Calculated properties

AgRh5Se8 (space group #216) was studied in r2SCAN, where its unit-cell volume equals 1145 Å³, its number of formula units Z equals 4 and its volume per atom equals 20.44 Å³.
Within HSE06, SnAu (space group R-3m) (remark: doubtful: it relaxed to a cell whose proportions differ from the given one's by over 8%) is found to have a unit-cell volume (hexagonal axes, 6 atoms) of 134.8 Å³.
Within MACE-MPA-0 (machine-learned potential), CaCuSb (space group P63/mmc) is found to have a unit-cell volume of 141.6 Å³ and a number of atoms in the cell of 6.
Within MACE-MPA-0 (machine-learned potential), paraelectric LiNbO3 (space group R-3c) is found to have a unit-cell volume (hexagonal axes) of 334.9 Å³, a number of formula units Z of 6 and a volume per atom of 11.16 Å³.